La3Cu in No. 44, (100)-oriented surface, slab thickness = 9.0 Å by r2SCAN+SOC (remark: doubtful: it includes the strain energy of another functional's geometry) -> specific surface energy 0.91 J/m²
H4CuO2Cl2 in No. 53, pressure: 2.5 GPa by PBEsol0 -> maximum spin magnetic moment on a single atom 0.725 Bohr magnetons